Simulation summary

| Compound | Symmetry | Method | Result |
|---|---|---|---|
| HNaTe2V2 | P4/mmm | r²SCAN+rVV10 | cell volume (Z = 1) 125.2 Å³ |
| Ba2Lu2O5 | Ima2 | DFT-r2SCAN | volume of the conventional unit cell (Z = 4) 640.4 Å³ |
| CsTlInNbTe4 | I222 | PET-OMat-S (machine-learned potential) | volume of the conventional unit cell 661.1 Å³; number of formula units Z 2 |
| RuIn3 | P42/mnm | PET-OMAD-S (machine-learned potential) | unit cell volume (16 atoms) 352.1 Å³; volume per atom 22.01 Å³ |
| ZrV5Ir2 | P-4m2 | DFT-r2SCAN | volume of the unit cell 116.2 Å³; number of formula units Z 1 |
| AgGe2Zr | P4/nmm | PET-OMAD-S (machine-learned potential) | unit cell volume (Z = 2) 140.2 Å³; volume per atom 17.53 Å³ |
| AgSbO3 | Fd-3m | r²SCAN0 | unit cell volume 1066 Å³; number of atoms in the cell 80 |
| fcc Ir | - | DFT (LDA) | unit-cell volume (4 atoms) 55.95 Å³ |
| CaCdF4 | R-3m | SevenNet-0 (machine-learned potential) | volume of the conventional unit cell (hexagonal axes) 249.9 Å³; number of atoms in the cell 18 |
| AlSi3Ti4 | Pm | DFT-PBEsol | unit cell volume 120.1 Å³; number of formula units Z 1 |
| Ni2GeSi | P21/m | MACE-MPA-0 (machine-learned potential) | unit cell volume 103.1 Å³; number of formula units Z 2 |
| Lu4MgPd2Zn | R-3m | DFT-PBE | conventional cell volume (hexagonal axes) 518.1 Å³; number of atoms in the cell 24; volume per atom 21.59 Å³ |